Simulation summary

SrY2O4 (#227)
functional: DFT-r2SCAN
isochoric specific heat at 298 K: 0.440 J/(g K)

LaCo4 (#139)
functional: DFT-r2SCAN
magnetisation: 0.97 T
spin polarisation at Fermi level: -50 %

ScSbSe3 (#11)
functional: PET-OMat-S (machine-learned potential)
energy of formation: -0.96 eV/atom

CaSnO3 (#63)
functional: DFT-r2SCAN
nearest neighbours (Sn–O): 2.05 Å
nearest neighbours (Ca–O): 2.31 Å

Sr2Cd3O5 (Immm)
functional: DFT-r2SCAN
remark: without LO-TO splitting
top optical phonon: 599 cm-1

W2GaC (P63/mmc)
functional: SCAN
density of states within about 0.2 eV of the Fermi level: 0.466 states/eV per atom

RaPa2S6 (P-31m)
functional: r²SCAN+rVV10
hole mass (in the ab plane): 0.72 m_e
hole mass (along c): 1.1 m_e

LaAuSb (#194)
functional: r²SCAN+rVV10
electrons per atom (filled shells, La 5d): 2.2
band centre from the Fermi level (filled shells, La 5d): -2.91 eV
electrons per atom (filled shells, La 4f): 0.2
band centre from the Fermi level (filled shells, La 4f): -2.39 eV
electrons per atom (filled shells, Au 5d): 9.6
band centre from the Fermi level (filled shells, Au 5d): -5.18 eV

Pm-3m SmRh(110) on P213 CoSi(110)
functional: r²SCAN+rVV10
work of separation: 3.30 J/m²
shortest distance across: 2.31 Å
contact potential: -1.72 eV

TaRuPtCu (#216)
functional: DFT-r2SCAN
unscreened plasma energy of free electrons: 2.77 eV
lowest plasmon: 15.18 eV
sunlight absorbed by an opaque piece: 43 %
daylight through a 10 nm film: 20 %
mean interband ε2 from 800 to 2500 nm: 42

Fe3Zn5 (#65)
functional: DFT-r2SCAN
permittivity at 633 nm (ε1): -3.9
permittivity at 633 nm (ε2): 13

Pr2Mn2O3Se2 (#139)
functional: r²SCAN shifted to the HSE06 gap
refractive index at long wavelengths: 2.37
electronic permittivity: 5.62
refractive index at 589 nm: 2.48
birefringence at long wavelengths: 0.096
birefringence at 589 nm: 0.131
onset of direct absorption at 1 per μm: 3.12 eV

BiSeI (#62)
functional: r²SCAN+rVV10
elastic constant (C44): 17.1 GPa
elastic constant (C55): 7.3 GPa
elastic constant (C66): 5.6 GPa

C26H26Cl4P2W (#2)
functional: r²SCAN+rVV10
mean Bader charge (W): 1.86 e
mean Bader charge (C): -0.18 e
mean Bader charge (P): 1.76 e
mean Bader charge (H): 0.06 e
mean Bader charge (Cl): -0.58 e

infinite-layer SrCuO2 (P4/mmm), (100) surface, ending in half a plane of CuO over SrO
functional: DFT-r2SCAN
work function: 5.02 eV

Ca2RuAl3 (#166)
functional: DFT-r2SCAN
net moment: 0.08 μB/atom

Ba2Ag(BO3)2 (#12)
functional: r²SCAN shifted to the HSE06 gap
onset of direct absorption at 10 per μm: 2.06 eV
efficiency of an ideal solar cell 0.5 μm thick by direct absorption: 20.6 %

FeHfZrS5 (#12)
functional: HSE06+D3
calculated band gap: 1.56 eV

Sr4La2Bi3O2 (I4/mmm)
functional: r²SCAN+rVV10
width of hyperbolic range: 0.46 eV
mean interband ε2 from 800 to 2500 nm: 1.5

Ba2AuAl2 (#166)
functional: optB88-vdW
energy of formation: -0.45 eV/atom

ScPt2 (#12)
functional: DFT-r2SCAN
elastic constant (C11): 268 GPa
elastic constant (C12): 155 GPa
elastic constant (C13): 128 GPa
elastic constant (C22): 256 GPa
elastic constant (C23): 135 GPa
elastic constant (C33): 305 GPa

CsLu4Ga3Sn2O15 (P3), (0001) surface
functional: DFT-r2SCAN
surface energy: 0.20 J/m2

Rb3NaTiO4 (#14), (001) face, terminated by Rb over O, Rb and RbNa
functional: DFT-r2SCAN
filled surface states above valence top: 0.18 eV
tensile surface stress averaged over directions: 0.3 N/m

NiPdPtGa (F-43m)
functional: DFT-r2SCAN
energy of formation: -0.41 eV/atom